Computed values

With NEVPT2, we obtain for O$_{6}$Ta$_{2}$Zn (Pbcn, orthorhombic) a Ni(II) ³T2 crystal-field band energy of 0.90 eV, a Ni²⁺ ³T_1(F) absorption band energy of 1.58 eV and a Ni²⁺ ³A_2 → ³T_1(P) transition energy of 3.22 eV.